Simulation summary

compound, space group, method, result
IrSb3, Im-3, r²SCAN, volume of the unit cell (Z = 8) 811.3 Å³
rock-salt argentous fluoride, -, HSEsol, unit cell volume (Z = 4) 117.4 Å³
orthorhombic Cu3Ga2Ti3, Pmmm, r²SCAN, conventional cell volume (Z = 1) 114.1 Å³; volume per atom 14.26 Å³
orthorhombic Fe2Ga3Mn, Cmmm, GGA-PBEsol, cell volume (12 atoms) 173.5 Å³; volume per atom 14.46 Å³
NaTl-type CdLi, Fd-3m, WC, conventional cell volume 285.0 Å³; number of atoms in the cell 16; volume per atom 17.81 Å³
Ni, Fm-3m, GGA-PBEsol, cell volume V (4 atoms) 41.70 Å³
rhombohedral B6LaRu12, R-3m, HSE, unit cell volume (hexagonal axes) 701.1 Å³; number of formula units Z 3
cubic Be4MoTa, F-43m, r²SCAN, conventional cell volume 262.6 Å³; number of formula units Z 4
NbOCl2, C2, r2SCAN+rVV10, unit cell volume 322.1 Å³; number of formula units Z 4
tetragonal LaLiO6Sn2, I-42m, MACE-MPA-0 (machine-learned potential), conventional cell volume 260.9 Å³; number of atoms in the cell 20; volume per atom 13.04 Å³
monoclinic NbO6SmSr2, P2_1/c, r²SCAN, unit-cell volume 290.6 Å³; number of atoms in the cell 20
tetragonal uranium oxide telluride, P4/nmm, r²SCAN, unit-cell volume 124.3 Å³; number of formula units Z 2